Compound	Symmetry	Case	Functional	Formation energy before geometry optimization [eV]	Change in total magnetic moment [μB]
Sc4Pt3Cu	R-3m	V_Cu^0, Cu-rich	DFT-r2SCAN	0.39	0.0
ThCr2Si2-type SrRh2As2	-	V_Rh^0, Rh-rich	DFT-r2SCAN	1.40	0.0